gallium(III) selenide (010)/silicon(110), lattice match 2 by r2SCAN+rVV10 -> work of separation W_sep 1.24 J m⁻², shortest interfacial contact distance 2.34 Å, potential step due to the interface dipole -0.779 eV
indium(110)/dicobalt boride (110), lattice match 3 by r2SCAN+rVV10 -> work of separation W_sep 3.12 J m⁻², shortest interfacial contact distance 2.61 Å, interfacial contact potential -0.642 eV